NbVW (No. 74); r2SCAN; average Bader charge of Nb: 0.85 e; average Bader charge of V: 0.40 e; average Bader charge of W: -1.25 e
YIn3Te6 (No. 11); r²SCAN+rVV10; per-atom electron population of the occupied Te(5p) states: 4.4; normalized first moment of the occupied Te 5p projected density of states about the VBM: -2.39 eV
CdZnSi2As4 (I-4); PBEsol+D3; minimum optical phonon frequency ω_min at the Γ point (imaginary modes negative): 53.74 1/cm
melt-quenched amorphous GeSiTe (atomic ratio Ge:Si:Te = 32:29:39); r²SCAN+rVV10 (remark: a learned potential made the glass; this method failed its lab check; its conductivities tend to be low); κAF at 600 K: 0.171 W/m·K
Lu5GaS9 (P-1), interstitial H; DD-RSH-CAM; (+/-) transition level above the valence band: 2.46 eV; (+/-) transition level below the conduction band: 0.84 eV
In2TeSe2 (I41md), at 600 K; r²SCAN+rVV10; wavenumber below which modes carry 50% of the heat in a polycrystal with 100 nm grains: 22 1/cm; wavenumber below which modes carry 90% of the heat in a polycrystal with 100 nm grains: 106 1/cm
Rb2HgSiTe4 (No. 5); r²SCAN+rVV10; V/N: 38.2 A^3/atom
Ba6ON2F3 (No. 12); r2SCAN; NN Ba–N separation: 2.72 angstrom; NN Ba–O separation: 2.74 angstrom; NN Ba–F separation: 2.83 angstrom
Ti6NbMoGe4 (C2/m); optB88-vdW; density of states within about 0.4 eV of the Fermi energy: 0.741 states/eV per atom
La2Zn4Al3Ge (No. 115); r2SCAN; resistivity × MFP, worst axis: 38.0 ×10⁻¹⁶ Ω m²
AuGe3Te4 (No. 38); r²SCAN+rVV10; ΔHf: -0.01 eV atom⁻¹
TaPt2S2Se4 (Cm), sheet, 1 layer; rVV10; cleavage energy: 0.54 J/m^2